- Zr5Si2O4S4 (space group I4/mmm): PBE K0 154 GPa
- Ta3YC4 (space group P4/mmm): r2SCAN net spin moment 0.00 μB per atom